Formula  Symmetry  Functional  Contrast for dense lines and spaces on the mask [%]  Mask-induced best-focus difference between two pitches [nm]
HgNbS₂  Pmc2₁  Meep, on r²SCAN+rVV10  94.6  6.6
Sc₂MgO  P6₃/mmc  Meep, on r²SCAN+rVV10  94.5  17.3
Bi₄Ta₆Nb₁₂O₁₃  P4/mmm  Meep, on r²SCAN  94.4  7.9
YNiSb  F4̄3m  Meep, on r²SCAN with the gap of HSE06  92.7  8.2
Hf2RhIr  Cmcm  Meep, on r²SCAN  93.3  6.8